DFT results

Compound & Symmetry & Functional & Unit cell volume [Å³] & Number of formula units Z \\
\hline
orthorhombic Cr₂MoGe₆ & C222, #21 & SevenNet-l3i5 (machine-learned potential) & 266.3 & 2 \\